Calculated properties

formula  symmetry  system  functional  mean atomic volume [A^3/atom]
Zr4As5  P63/mmc  -  r2SCAN meta-GGA  21.9
monoclinic Mn1 O6 Pb2 Pu1  #12  -  r2SCAN+U  14.3
In3Al4Sb7  R3m  -  PET-OMat-S (machine-learned potential)  32.8
Tl2ZnGeS4  I-42m  -  DFT (PBEsol)  22.9
trigonal Cl6 Np1 Rb1  #163  -  r2SCAN+rVV10  32.1
hexagonal C1 Ga1 N1 Nb1  #187  -  DFT (PBEsol)  10.5
orthorhombic Ag1 Cu4 Pt4 Ti1  #47  -  r2SCAN meta-GGA  14.0
tetragonal Ag2 Al3 Cu1 Mo1 W1  #99  1/1 SL  HSE06 hybrid DFT  15.2